Simulation summary

Within r2SCAN+U, CsFeGe2O6 in I41/a is found to have a unit cell volume of 2866 Å³ and a number of atoms in the cell of 160.
Within PW91, InGaAl2As3Sb in P2_1 is found to have a unit cell volume (16 atoms) of 427.7 Å³ and a volume per atom of 26.73 Å³.
Within PET-OMat-S+D3(BJ) (machine-learned potential), YAgSe$_2$ in P-3m1 is found to have a unit cell volume of 92.83 Å³ and a number of formula units Z of 1.
Within DFT-r2SCAN, NaIn2Bi in Fm-3m is found to have a unit cell volume (16 atoms) of 465.6 Å³.